Calculated properties

Q: What does r2SCAN with HSE06 band edges give for a substitutional Zr impurity at the La site (Zr_La) in PtLa₂BaO₅ [P4/mbm] (remark: further charges may be stable)?
A: The zero phonon line (hole capture at charge -1) is 2.68 eV, the relaxation energy (hole capture at charge -1) is 1.33 eV, the mean phonon energy (hole capture at charge -1) is 40 meV, the lower bound on the Huang Rhys factor (hole capture at charge -1) is 33.1, the classical barrier to nonradiative capture (hole capture at charge -1) is 0.35 eV and the emission peak if radiative (hole capture at charge -1) is 1.35 eV.

Task: estimate the r2SCAN+rVV10 with HSE06 band edges result for a substitutional Sn impurity at the Bi site (Sn_Bi) in BiPS₄ [Ibca] (8e site (0, 0.25, 0.11)).
Answer: zero phonon line (electron capture at charge 0) 1.39 eV, relaxation energy (electron capture at charge 0) 0.62 eV, mean phonon energy (electron capture at charge 0) 31 meV, lower bound on the Huang Rhys factor (electron capture at charge 0) 20.0, classical barrier to nonradiative capture (electron capture at charge 0) 0.24 eV and emission peak if radiative (electron capture at charge 0) 0.77 eV

Q: What does r2SCAN with HSE06 band edges give for a substitutional Mg impurity at the Y site (Mg_Y) in YB₃O₆ [Ibam] (remark: further charges may be stable)?
A: The zero phonon line (electron capture at charge 0) is 5.56 eV, the relaxation energy (electron capture at charge 0) is 1.48 eV, the mean phonon energy (electron capture at charge 0) is 96 meV, the classical barrier to nonradiative capture (electron capture at charge 0) is 2.82 eV, the emission peak if radiative (electron capture at charge 0) is 4.08 eV and the emission width at 300 K (electron capture at charge 0) is 0.91 eV.

Q: What does r2SCAN with HSE06 band edges give for Al on Ti's site in Mg2Ti3O8 [P63mc] (remark: further charges may be stable)?
A: The zero phonon line (electron capture at charge 0) is 3.14 eV, the relaxation energy (electron capture at charge 0) is 1.51 eV, the mean phonon energy (electron capture at charge 0) is 59 meV, the lower bound on the Huang Rhys factor (electron capture at charge 0) is 25.4, the classical barrier to nonradiative capture (electron capture at charge 0) is 0.44 eV and the emission peak if radiative (electron capture at charge 0) is 1.63 eV.

Q: What does r2SCAN with HSE06 band edges give for an Ag-site vacancy (V_Ag) in Ag₂SiO₃ [P2₁2₁2₁] (4a site at (0.02, 0.09, 0.28)) (remark: further charges may be stable)?
A: The zero phonon line (electron capture at charge 0) is 1.27 eV, the relaxation energy (electron capture at charge 0) is 0.48 eV, the mean phonon energy (electron capture at charge 0) is 61 meV, the classical barrier to nonradiative capture (electron capture at charge 0) is 0.32 eV, the emission peak if radiative (electron capture at charge 0) is 0.79 eV and the emission width at 300 K (electron capture at charge 0) is 0.44 eV.

Q: What does r2SCAN with HSE06 band edges give for O vacancy in Ca2GeO4 [Pnma] (site 8d at 0.16 0.54 0.28) (remark: further charges may be stable)?
A: The zero phonon line (electron capture at charge +2) is 2.78 eV, the relaxation energy (electron capture at charge +2) is 2.01 eV, the mean phonon energy (electron capture at charge +2) is 15 meV, the lower bound on the Huang Rhys factor (electron capture at charge +2) is 131.9 and the classical barrier to nonradiative capture (electron capture at charge +2) is 0.07 eV.

Q: What does r2SCAN with HSE06 band edges give for a substitutional Li impurity at the Sr site (Li_Sr) in TaInSr₂O₆ [I4/m] (remark: The perfect crystal gains by a distortion that a defect or a carrier set off in another calculation, so it is probably unstable at 0 K, and these numbers are for the undistorted form)?
A: The zero phonon line (electron capture at charge 0) is 4.86 eV, the relaxation energy (electron capture at charge 0) is 1.25 eV, the mean phonon energy (electron capture at charge 0) is 51 meV, the lower bound on the Huang Rhys factor (electron capture at charge 0) is 24.5, the classical barrier to nonradiative capture (electron capture at charge 0) is 2.61 eV and the emission peak if radiative (electron capture at charge 0) is 3.61 eV.

Task: estimate the r2SCAN+rVV10 with HSE06 band edges result for a substitutional Au impurity at the Mo site (Au_Mo) in molybdenite (MoS₂) [P6₃/mmc].
Answer: zero phonon line (electron capture at charge 0) 0.75 eV, relaxation energy (electron capture at charge 0) 0.06 eV, emission peak if radiative (electron capture at charge 0) 0.69 eV and emission width at 300 K (electron capture at charge 0) 0.13 eV